DFT results

When K3TaS4 (P-43m) is calculated with SOGGA, the volume of the unit cell (Z = 1) is 450.8 Å³ and the volume per atom is 56.34 Å³.
We ran PBE+D4 on InGaAl2P3As (Pmm2) and found that its cell volume (8 atoms) is 177.2 Å³.
We ran BLYP on CsLu7Se11 (Cmce, no. 64) and found that its unit cell volume (152 atoms) is 4671 Å³ and its volume per atom is 30.73 Å³.
When HfTi3O8 (C222) is calculated with DFT (r2SCAN), the volume of the conventional unit cell is 289.2 Å³, the number of formula units Z is 2 and the volume per atom is 12.05 Å³.
When Ca2MgN2 (C2/m, no. 12) is calculated with DFT (r2SCAN), the volume of the unit cell is 347.2 Å³, the number of atoms in the cell is 20 and the volume per atom is 17.36 Å³.
When ScRhAg2 (I4/mmm, no. 139) is calculated with r2SCAN-L, the unit cell volume is 135.9 Å³ and the number of atoms in the cell is 8.
When Ir2TlPb2 (P-3m1) is calculated with PET-OMat-S (machine-learned potential), the volume of the unit cell is 113.0 Å³ and the number of formula units Z is 1.
We ran DFT-PBE on Cu2SnS3 (Cc) and found that its unit cell volume (Z = 4) is 494.6 Å³ and its volume per atom is 20.61 Å³.
We ran r2SCAN+rVV10 on KNb2Cl11 (P-1, no. 2) and found that its unit cell volume (Z = 2) is 740.6 Å³.
We ran hybrid DFT (HSE06) on TaAg2 (P6/mmm, no. 191) and found that its volume of the conventional unit cell is 51.53 Å³, its number of formula units Z is 1 and its volume per atom is 17.18 Å³.
We ran DFT (r2SCAN) on ZrAgAuZn (F-43m) and found that its cell volume V (Z = 4) is 282.2 Å³.
We ran PET-MAD-S 1.6 (machine-learned potential) on NbPS (Immm, no. 71) and found that its cell volume is 195.4 Å³, its number of atoms in the cell is 12 and its volume per atom is 16.29 Å³.